DFT results

r2SCAN predicts that cubic Mg₁₂Zn₃TcTe₁₆ in I4̄3m has a unit cell volume (Z = 2) of 2099 Å³.